Computed values

The (001) surface of BaAuGa2 [Cmcm] (3.6 Å film) was studied in r2SCAN, where its mean NN distance equals 2.790 Å, its geometric slab thickness excluding atomic radii equals 2.542 Å and its shortest interatomic distance equals 2.542 Å.
Within HSE06, NaNiIO$_{6}$ [P312] is found to have a computed direct gap E$_{g}$^dir of 3.36 eV, a computed SOC-corrected band gap of 3.19 eV and a computed lowest direct energy gap with spin–orbit effects of 3.32 eV.
Within r2SCAN, Pt$_{12}$Ga$_{3}$Sn [P4/mmm] is found to have an interband contribution to ε$_{2}$ at 3 eV of 17 and an interband contribution to ε$_{2}$ at 5 eV of 7.6.
Within r2SCAN, Ti$_{5}$Co$_{2}$ZnIn$_{2}$ [P4/mbm] is found to have an E$_{form}$ of -0.21 eV per atom.
Within r2SCAN, Sc substituting for V (site 4 of 4) in VOF2 [P1] (1 in 12) is found to have a net magnetic moment of the simulation cell (spin only) of 10 μB and a maximum local spin moment of 1.371 μB.
CaNiSnO(PO$_{4}$)$_{2}$ [Pnma] was studied in r²SCAN+U, where its hull distance equals 30 meV atom⁻¹, its theoretical density equals 3.99 g cm⁻³ and its E$_{form}$ (SOC) equals -2.438 eV per atom.
Pt$_{3}$TeO$_{2}$Se$_{3}$ [Cm] was studied in rMGGAC, where its computed VBM–CBM gap equals 0.74 eV.
LaPd$_{2}$SnSb [P4/nmm] was studied in r2SCAN, where its EFG tensor eigenvalue V$_{zz}$ for La equals 3.56 ×10²¹ V/m², its La quadrupolar asymmetry parameter η$_{Q}$ equals 0.00, its magnitude of the La quadrupole coupling constant equals 17.7 MHz, its highest nuclear quadrupole resonance frequency of lanthanum equals 3.80 MHz, its EFG tensor eigenvalue V$_{zz}$ for Sn equals -13.7 ×10²¹ V/m² and its Sn quadrupolar asymmetry parameter η$_{Q}$ equals 0.00.